First-principles data

* cubic zirconium trialuminide: EAM (force field) unit cell volume (4 atoms) 73.65 Å³, volume per atom 18.41 Å³
* Al2Rb2Se3S in P1, no. 1: hybrid DFT (HSE06) unit cell volume 256.3 Å³, number of atoms in the cell 8, volume per atom 32.03 Å³